{"compound": "ZnSc2GeN4", "space_group": "I-42m", "method": "N12", "hole effective mass (harmonic mean over directions) [m_0]": 2.792, "Hill shear modulus [GPa]": 54.22, "modulus of elasticity (Hill average) [GPa]": 145.8, "second-order elastic constant C11 [GPa]": 196.2, "second-order elastic constant C12 [GPa]": 138.9}
{"compound": "YbAsO4", "space_group": "No. 141", "system": "ε_[001] = +3%, uniaxial", "method": "HSE", "remark": "doubtful", "hole effective mass (harmonic mean over directions) [m_0]": 2.503}
{"compound": "Be2HgMgTe4", "space_group": "No. 156", "method": "r²SCAN", "hole effective mass (harmonic mean over directions) [m_0]": 0.297}
{"compound": "PbH3Br", "space_group": "No. 36", "system": "under 7.5 GPa", "method": "r²SCAN", "hole effective mass (harmonic mean over directions) [m_0]": 0.667}
{"compound": "AlGa4P5", "space_group": "No. 44", "method": "r²SCAN", "hole effective mass (harmonic mean over directions) [m_0]": 0.253}
{"compound": "ZnNaRbS2", "space_group": "No. 15", "method": "GGA-PBEsol", "hole effective mass (harmonic mean over directions) [m_0]": 0.881}
{"compound": "K2AlH5", "space_group": "P4/mmm", "method": "DFT-LDA", "hole effective mass (harmonic mean over directions) [m_0]": 0.694}
{"compound": "CdCa2O3", "space_group": "No. 164", "system": "cell parameters taken from Ca2MgO3", "method": "r²SCAN", "hole effective mass (harmonic mean over directions) [m_0]": 0.791, "Hill shear modulus [GPa]": 84.63, "modulus of elasticity (Hill average) [GPa]": 221.7, "second-order elastic constant C11 [GPa]": 310.4, "second-order elastic constant C12 [GPa]": 133.6}
{"compound": "SbNO", "space_group": "No. 9", "method": "WC", "hole effective mass (harmonic mean over directions) [m_0]": 2.784}
{"compound": "ZrCdF6", "space_group": "No. 67", "system": "cell parameters taken from PbZrF6", "method": "GGA-PBEsol", "hole effective mass (harmonic mean over directions) [m_0]": 1.946, "median optical transition energy E_med [eV]": 9.689}
{"compound": "Ca3Zn3BiP2H3", "space_group": "R3", "method": "r²SCAN", "hole effective mass (harmonic mean over directions) [m_0]": 0.393}
{"compound": "AgCd2GaSe4", "space_group": "I-42m", "method": "BEEF-vdW", "hole effective mass (harmonic mean over directions) [m_0]": 0.149}
{"compound": "MnAs2O6", "space_group": "P-31m", "method": "GGA-PBEsol", "remark": "doubtful", "hole effective mass (harmonic mean over directions) [m_0]": 0.977}
{"compound": "RuAsSe", "space_group": "No. 4", "method": "GLLB-SC", "hole effective mass (harmonic mean over directions) [m_0]": 0.869}
{"compound": "La2CaO4", "space_group": "No. 63", "method": "TASK", "remark": "doubtful", "hole effective mass (harmonic mean over directions) [m_0]": 1.239}
{"compound": "HgAg2SiSeTe3", "space_group": "No. 8", "method": "r²SCAN", "hole effective mass (harmonic mean over directions) [m_0]": 0.190, "Hill shear modulus [GPa]": 11.25, "modulus of elasticity (Hill average) [GPa]": 30.48, "Voigt-Reuss-Hill Poisson ratio ν_VRH": 0.354, "polycrystalline longitudinal sound velocity [km s⁻¹]": 2.825, "polycrystalline transverse sound velocity [km s⁻¹]": 1.342}
{"compound": "RhKTe2", "space_group": "No. 164", "method": "LAK", "hole effective mass (harmonic mean over directions) [m_0]": 0.593}
{"compound": "BiSrPO6", "space_group": "No. 149", "method": "GGA-PBEsol", "remark": "doubtful", "hole effective mass (harmonic mean over directions) [m_0]": 4.224}
{"compound": "InRuBa2O6", "space_group": "No. 225", "method": "PBEsol+U", "remark": "not the ground state; doubtful", "hole effective mass (harmonic mean over directions) [m_0]": 2.056}
{"compound": "ZnHgCd2Te4", "space_group": "No. 115", "method": "r²SCAN", "hole effective mass (harmonic mean over directions) [m_0]": 0.156}
{"compound": "Hf3Zr2S5Se5", "space_group": "Cm", "system": "sheet, 2 layers", "method": "rev-vdW-DF2", "hole effective mass (harmonic mean over directions) [m_0]": 0.198}
{"compound": "HgCdMg4Se6", "space_group": "No. 1", "method": "r²SCAN", "remark": "doubtful", "hole effective mass (harmonic mean over directions) [m_0]": 0.465}
{"compound": "In2SeS", "space_group": "No. 10", "method": "GGA-PBEsol", "hole effective mass (harmonic mean over directions) [m_0]": 0.288, "Hill shear modulus [GPa]": 19.81, "modulus of elasticity (Hill average) [GPa]": 49.41, "Voigt-Reuss-Hill Poisson ratio ν_VRH": 0.247, "polycrystalline longitudinal sound velocity [km s⁻¹]": 3.187}
{"compound": "K2TeS3", "space_group": "No. 9", "method": "GGA-PBEsol", "hole effective mass (harmonic mean over directions) [m_0]": 3.921}
{"compound": "C8H9NOS", "space_group": "No. 2", "system": "under 3 GPa", "method": "rVV10", "hole effective mass (harmonic mean over directions) [m_0]": 2.056}
{"compound": "YLaNa2Te3S", "space_group": "No. 6", "method": "GGA-PBEsol", "hole effective mass (harmonic mean over directions) [m_0]": 0.439, "Hill shear modulus [GPa]": 18.03, "modulus of elasticity (Hill average) [GPa]": 44.70, "maximum phonon frequency at Γ (simulation cell) [cm-1]": 213.5, "enthalpy of mixing ΔH_mix from the P2/m end members Na2LaYS4 and Na2LaYTe4 [meV/atom]": 32.84, "Voigt-Reuss-Hill Poisson ratio ν_VRH": 0.240}
{"compound": "HgMg5O6", "space_group": "No. 164", "method": "mTASK", "remark": "doubtful", "hole effective mass (harmonic mean over directions) [m_0]": 2.897}
{"compound": "Cd3MgSe3Te", "space_group": "No. 38", "system": "cell parameters taken from MgZn3Se3Te", "method": "BLYP", "remark": "doubtful: a control may not isolate what it is meant to, or may not be quite as described", "hole effective mass (harmonic mean over directions) [m_0]": 0.264}
{"compound": "AlGaSe3", "space_group": "No. 161", "method": "GGA-PBEsol", "remark": "doubtful: the gap is so narrow that the bands may be inverted", "hole effective mass (harmonic mean over directions) [m_0]": 0.453}
{"compound": "CdAgCuI4", "space_group": "No. 5", "method": "HSE", "hole effective mass (harmonic mean over directions) [m_0]": 0.644, "enthalpy of mixing ΔH_mix from the I-42m end members Ag2CdI4 and Cu2CdI4 [meV/atom]": -0.042}
{"compound": "Ti4K2O9", "space_group": "No. 12", "system": "under 4 GPa", "method": "r²SCAN+D3(BJ)", "hole effective mass (harmonic mean over directions) [m_0]": 5.139}
{"compound": "BeNa2GeS4", "space_group": "No. 82", "method": "r²SCAN", "hole effective mass (harmonic mean over directions) [m_0]": 0.666, "maximum phonon frequency at Γ (simulation cell) [cm-1]": 528.3}